First-principles data

trigonal Cd1 Se2 Sn2 Te1 in P3m1, no. 156, +1.5% equibiaxial strain in (0001)
functional: r²SCAN-L
remark: doubtful: the gap is so narrow that the bands may be crossed or inverted
computed smallest direct gap: 0.139 eV

hexagonal Cl2 H1 U1 in P63/mmc, no. 194
functional: r²SCAN+rVV10
electron effective mass: 3.00 electron masses

InGaPSb in R3m, +1.2% uniaxial strain along [0001]
functional: HSE06 hybrid DFT
density of states within about 0.2 eV of the Fermi level: 0.035 states/eV per atom
energy relative to the unstrained cell: 1.325 meV/atom
uniaxial stress, positive in tension: 1.290 GPa

hexagonal SrIn2P2 (0001) on top of trigonal Ge2Sb2Te5 (0001), fit 2
functional: r²SCAN+rVV10 with HSE06 band edges
valence offset (film less substrate): 0.120 eV
conduction offset (film less substrate): 0.789 eV

tetragonal Cu5 Ni1 Pt2 in I4/mmm, no. 139, +1% equibiaxial strain in (100)
functional: HSEsol
volume: 12.3 Å³ per atom

tetragonal Mg4 Rh5 Sc1 in P4/mmm, no. 123, (110) surface, d_slab = 8.8 Å
functional: r²SCAN+SOC
work function: 4.21 eV

amorphous lanthanum aluminum oxynitride (Al/(La+Al) = 0.48, N/(N+O) = 0.29)
functional: r²SCAN+rVV10
remark: a learned potential made the glass
harmonic heat capacity (500 K): 0.485 J/(g K)
harmonic heat capacity (600 K): 0.501 J/(g K)

monoclinic Co1 Se2 Te1 in C2/m, no. 12
functional: r2SCAN meta-GGA
interband ε2 (3 eV): 12
interband ε2 (5 eV): 5.6

Bi4Ti3O12 in Pc, interstitial Bi
functional: HSE06 hybrid DFT
remark: further charges may be stable; From another starting structure this defect rearranged the whole cell, so a lower form exists, its energies are upper limits, and its levels may be wrong
transition level above valence band (+3/+1): 2.79 eV
transition level below conduction band (+3/+1): 1.04 eV
transition level above valence band (+1/-1): 3.27 eV
transition level below conduction band (+1/-1): 0.56 eV

Sb6S3Se2Te4 in Cm, sheet, 1 layer
functional: HSE06+D3
cleavage energy: 0.23 J/m²

hexagonal B1 Ge1 Ta2 in P63/mmc, no. 194
functional: r2SCAN meta-GGA
absorption of a small sphere in water (400 to 700 nm): 11 μm²/μm³
absorption of a small sphere in water (700 to 1350 nm): 5.9 μm²/μm³

fluorite CdF2 in Fm-3m
functional: LAK
longitudinal speed of sound: 5.17 km/s
transverse speed of sound: 2.47 km/s
Debye temperature: 344 K
measured: longitudinal speed of sound = 4.838 km/s (fluorite, 295 K, Hill average of single-crystal constants, ultrasonic pulse), transverse speed of sound = 2.26 km/s (fluorite, 295 K, Hill average of single-crystal constants, ultrasonic pulse), Debye temperature = 328 K

cubic Na1 Sn1 Sr1 Tl1 in F-43m, no. 216
functional: r2SCAN meta-GGA
electron density of states mass: 0.95 m_e
effective density of conduction states at 300 K: 2.3e+19 per cm³
distance to the next conduction band: 0.42 eV
hole mass: 0.14 m_e
hole density of states mass: 1.6 m_e
effective density of valence states at 300 K: 5.1e+19 per cm³

monoclinic As1 Ir2 Sb1 Se2 in P21, no. 4, uniaxially strained by -2.25% along [001], zero transverse strain
functional: DFT (PBEsol)
lowest optical phonon at the zone centre (negative if imaginary): 106.2 cm⁻¹
mean electronic relative permittivity: 17.64
long-wavelength refractive index (mean over directions): 4.200

Fm-3m Cu(110) on Pm-3m CsAu(110)
functional: r²SCAN+rVV10
remark: this method failed a lab check: work of separation
work of separation: 1.37 J/m²

Ir (001) deposited on Mo2C (111)
functional: r²SCAN+rVV10
remark: this method failed its lab check
work of separation: 4.78 J/m²
work of adhesion (at most twice the metal's surface energy): 4.78 J/m²
contact angle: 70 degrees

body-centered cubic Mo (110)/cubic SrTiO3 (110)
functional: r²SCAN+rVV10
shortest distance across: 2.03 Å
interface dipole: 0.66 eV

cubic Cr1 H6 Lu2 in Fm-3m, no. 225
functional: r2SCAN meta-GGA
distance to the next valence band: 0.00 eV

Ni3Cu in Imm2
functional: MACE-MPA-0 (machine-learned potential)
volume: 11.1 Å³ per atom

orthorhombic B1 Mg2 Mn1 O5 in Pbam, no. 55
functional: r²SCAN+U shifted to the HSE06 gap
refractive index at long wavelengths: 1.83
electronic permittivity: 3.33
refractive index at 589 nm: 1.87
birefringence at long wavelengths: 0.167
birefringence at 589 nm: 0.196
Abbe number: 22
measured: refractive index = 1.86 (fredrikssonite, at 589 nm, middle principal value)

tetragonal Pd4 Rh1 V5 in P4/mmm, no. 123
functional: r2SCAN meta-GGA
mean Bader basin volume (V): 10.7 Å³
mean Bader basin volume (Rh): 17.1 Å³
mean Bader basin volume (Pd): 17.6 Å³

orthorhombic Ge4 Nb3 Ti3 in Amm2, no. 38, +2% equibiaxial strain in (001)
functional: r2SCAN meta-GGA
lattice constant a: 3.579 Å
lattice constant b: 9.803 Å
lattice constant c: 9.536 Å
density: 7.076 g/cm³
mean distance to the nearest neighbour: 2.592 Å
shortest distance from Nb to its first shell of neighbours: 2.633 Å

hexagonal Al1 Ca1 Pd1 in P-62m, no. 189
functional: r2SCAN meta-GGA
states at the Fermi level per eV per atom of its element (Ca 3d): 0.35
states at the Fermi level per eV per atom of its element (Pd 4d): 0.20
states at the Fermi level per eV per atom of its element (Al 3p): 0.63

monoclinic Bi2 Co1 Mg1 O6 in P21/c, no. 14
functional: r²SCAN+U
net spin moment (with spin-orbit coupling): 0.85 μB per formula unit